DFT results

Compound, Symmetry, Case, Theory, Remark, Thermopower at 900 K for a doping level of 1e+18 cm⁻³ [μV K⁻¹], Thermopower at 900 K for a doping level of 1e+19 cm⁻³ [μV K⁻¹], Thermopower at 900 K for a doping level of 1e+20 cm⁻³ [μV K⁻¹], Thermopower at 900 K for a doping level of 1e+21 cm⁻³ [μV K⁻¹]
monoclinic AsCu3S3Se, Cm, electron carriers, HSE06 + spin-orbit coupling, -, 8, -162, -202, -86
half-Heusler HfRhSb, -, electron carriers, r2SCAN + spin-orbit coupling, "The undoped crystal's own electrons and holes change the coefficient by 10 μV/K or more up to 10¹⁸ per cm³ at 900 K, and the second set's often at heavier doping and lower temperature too. Those values hang on the gap, and on giving electrons and holes the same relaxation time. HSE06 gives these bands a gap of 1.44 eV", -688, -585, -389, -198
triclinic C12H10Br4Hg2N4, P-1, electron carriers, r2SCAN + spin-orbit coupling, -, -729, -531, -331, -119
hexagonal tin niobium sulfide (SnNb3S6), P6322, electron carriers, r2SCAN + spin-orbit coupling, "The undoped crystal's own electrons and holes change the coefficient by 10 μV/K or more up to 10²¹ per cm³ at 300 K, up to 10²¹ at 600 K and up to 10²¹ at 900 K, and the second set's often at heavier doping and lower temperature too. Those values, of which some even have their sign reversed, hang on the overlap, and on giving electrons and holes the same relaxation time. r2SCAN can close a real gap. HSE06 gives these bands no gap", 39, 39, 40, 49
trigonal barium zirconium titanium oxide (Ba3Zr2TiO9), P-3m1, hole transport, r2SCAN + spin-orbit coupling, -, 848, 650, 451, 254
orthorhombic AsBa2MgP, Cmc21, electron carriers, r2SCAN + spin-orbit coupling, -, -575, -385, -205, -97
monoclinic barium silver vanadium sulfide (BaAgVS4), P21/m, electron carriers, r2SCAN + spin-orbit coupling, "The undoped crystal's own electrons and holes change the coefficient by 10 μV/K or more up to 10¹⁸ per cm³ at 900 K, and the second set's often at heavier doping and lower temperature too. Those values hang on the gap, and on giving electrons and holes the same relaxation time. r2SCAN usually makes a gap too narrow", -448, -546, -354, -171
trigonal AsGaGeS, P3m1, electron carriers, r2SCAN + spin-orbit coupling, "The undoped crystal's own electrons and holes change the coefficient by 10 μV/K or more up to 10¹⁸ per cm³ at 900 K, and the second set's often at heavier doping and lower temperature too. Those values hang on the gap, and on giving electrons and holes the same relaxation time. r2SCAN usually makes a gap too narrow. HSE06 gives these bands a gap of 1.50 eV", -681, -494, -300, -131
orthorhombic strontium palladium fluoride (Sr2PdF6), Cmce, electron carriers, HSE06 + spin-orbit coupling, "The electrons are so heavy that they may hop rather than move in bands, which the calculation assumes", -828, -629, -430, -226
orthorhombic AgBaLaSTe2, Cmcm, hole transport, r2SCAN + spin-orbit coupling, -, 664, 472, 279, 116
orthorhombic tungsten cobalt boride (WCoB), Pnma, electron carriers, HSE06 + spin-orbit coupling, -, -8, -8, -9, -16
monoclinic O5PSb, C2/c, electron carriers, HSE06 + spin-orbit coupling, -, -576, -379, -192, -62